DFT results

Formula & Symmetry & Method & Total spin moment per formula unit [μB] \\
\hline
Al1 Li2 Si1 & F$\bar{4}$3m & DFT-PBE & 0.00 \\